First-principles data

VCrFe4 in F-43m by PBEsol (remark: doubtful; another spin order may be lower) => total spin moment 1.62 μB/formula unit
BaGa2Ge2 in P-3m1 by r²SCAN => total spin moment 0.00 μB/formula unit
Cs3Na2Ni2F12 in Cm by r2SCAN+U (remark: the magnetic order is undecided) => total spin moment 1.00 μB/formula unit
C3H in R-3m by r2SCAN+rVV10 => total spin moment 0.00 μB/formula unit
MnFe2I6Br2 in P-3 by r2SCAN+U+rVV10 => total spin moment 0.00 μB/formula unit
Ni7PdCu2Ag2 in P1 by r²SCAN (remark: another spin order may be lower) => total spin moment 4.56 μB/formula unit
Zn3PoBr4 in Cm by r2SCAN+rVV10 => total spin moment 0.00 μB/formula unit
CsHf3Ta2B12 in Pbcm by r²SCAN => total spin moment 0.00 μB/formula unit